Calculated properties

Calculations on chalcopyrite CdGeAs2 [I-42d] with r2SCAN+rVV10 yield a constant-volume heat capacity at 50 K of 34.4 J/(mol K), a constant-volume heat capacity at 100 K of 64.4 J/(mol K), a constant-volume heat capacity at 200 K of 87.6 J/(mol K), a constant-volume heat capacity at 298 K of 94.0 J/(mol K), a constant-volume heat capacity at 600 K of 98.4 J/(mol K) and a constant-volume heat capacity at 1000 K of 99.2 J/(mol K). Measurements on it find a heat capacity of 96 J/(mol K).